Simulation summary

At the r2SCAN with HSE06 band edges level, the Na/In2AsP(001) interface (remark: this method failed a lab check: a barrier's change between two contacts on one III–V crystal; this method failed a lab check: a barrier's change between two nitrides or other such compounds on Si or Ge) shows an electron barrier of -0.289 eV and a hole barrier of 1.04 eV. According to DFT (r2SCAN), Cu2AuGa (P4/mmm) has a quadrupole coupling size (Ga) of 1.00 MHz and a highest NQR line (Ga) of 0.502 MHz. At the DFT (r2SCAN) level, YCoAl (P-62m) shows a plasma frequency of 2.14 eV, a rms Fermi velocity of 2.30 ×10⁵ m/s, a resistivity times mean free path of 27.0 ×10⁻¹⁶ Ω m², a lowest plasma frequency of 1.45 eV, a highest plasma frequency of 3.09 eV and a resistivity times mean free path along best axis of 14.0 ×10⁻¹⁶ Ω m². At the r2SCAN shifted to the HSE06 gap level, pyrochlore Tb2Ti2O7 shows an onset of direct absorption at 10 per μm of 4.74 eV, a direct absorption at 589 nm of 0.00 per μm and an efficiency of an ideal solar cell 0.5 μm thick by direct absorption of 0.0 %. At the DFT (r2SCAN) level, La2Au4Zn3Sn (No. 115) shows a nearest neighbours (Au–Zn) of 2.51 Å, a nearest neighbours (Au–Sn) of 2.72 Å and a nearest neighbours (La–Au) of 3.40 Å. According to r2SCAN with spin–orbit coupling, conduction electrons in HgZn2S3 (No. 43) has a Seebeck coefficient at 900 K (doping 1e+18 per cm³) of -407 μV/K, a Seebeck coefficient at 900 K (doping 1e+19 per cm³) of -218 μV/K and a Seebeck coefficient at 900 K (doping 1e+20 per cm³) of -80 μV/K. According to r2SCAN+rVV10, La3AuO (No. 62) has a resistivity times mean free path along worst axis of 39.8 ×10⁻¹⁶ Ω m². At the DFT-PBEsol level, ordered In0.4Al0.6Sb (No. 119) (remark: doubtful) shows a static dielectric constant of 17.1. At the DFT (r2SCAN) level, Zr2CCl2 (P-3m1) shows a density of 4.63 g/cm³, a cohesive energy of 6.06 eV/atom and a states at Fermi level of 0.279 per eV per atom. According to r2SCAN+U, V_O[0] in CaTi4O8 (No. 2) (site 2i at 0.32 0.19 0.31, O-rich) has a change of net moment of 0.0 μB. At the r2SCAN+rVV10 level, monoclinic K2SnCl6 shows a bulk modulus of 16 GPa. In the lab, K2SnCl6 (Fm-3m) shows a bulk modulus of 14.3 GPa. According to DFT (r2SCAN), Sr4Te3 (No. 166) (-2% uniaxial strain along [11-20]) has a lattice constant c of 46.25 Å, a density of 4.237 g/cm³, a mean distance to the nearest neighbour of 3.320 Å, a shortest distance from Te to its first shell of neighbours of 3.313 Å, a longest distance from Te to its first shell of neighbours of 3.350 Å and a mean transverse strain of 0.511 %. According to r2SCAN with HSE06 band edges, S_O in moganite (SiO2) (site 8f at 0.11 0.16 0.93) (remark: further charges may be stable) has a transition level above valence band (+1/0) of 1.74 eV and a transition level below conduction band (+1/0) of 6.03 eV. According to r2SCAN+rVV10, CaCdSbI (R-3m) has a hole mass (in the ab plane) of 0.44 m_e and a hole mass (along c) of 40 m_e. At the optB86b-vdW level, Mg2NbPd3 (No. 123) shows a lowest optical phonon at the zone centre (negative if imaginary) of 83.86 cm⁻¹. According to r2SCAN+U, Na6MnO4 (No. 186) has a magnetisation of 0.39 T.